Computed values

H6 In1 Na1 Rb2 in Fm-3m by r2SCAN shifted to the HSE06 gap => n∞ 1.83, electronic contribution to the dielectric constant 3.34, RI at 589 nm 1.89, optical absorption edge at 1 μm⁻¹ (direct transitions only) 4.46 eV, calculated absorption threshold measured from the band-gap energy 2.27 eV, optical absorption edge at 10 μm⁻¹ (direct transitions only) 5.19 eV